Calculated properties

Crystal, Space group, Method, Spin magnetisation [T], experiment
Ta6MnIn, Pm-3, r²SCAN + spin-orbit coupling, 0.06, -
Y2Co5Ni5, "Pmmm, orthorhombic", r²SCAN + spin-orbit coupling, 0.75, -
Co3Ni12Al, "P4/mmm, tetragonal", r²SCAN + spin-orbit coupling, 0.94, -
SrCa2Ni9, "R-3m, rhombohedral", r²SCAN + spin-orbit coupling, 0.20, -
FeNi, "Pmmn, orthorhombic", r²SCAN + spin-orbit coupling, 1.82, FeNi (Fm-3m): saturation magnetisation 1.596 T (298 K)
ordered Ni7Ge0.5Si0.5, "P4/mmm, tetragonal", r²SCAN + spin-orbit coupling, 0.53, -
Zr3VF15, "R-3c, rhombohedral", r²SCAN + spin-orbit coupling, 0.10, -
manganochromite (MnCr2O4), -, r²SCAN + spin-orbit coupling, 0.15, "saturation moment per atom 0.171 μB (spinel, net moment below Curie temperature, conical spiral structure)"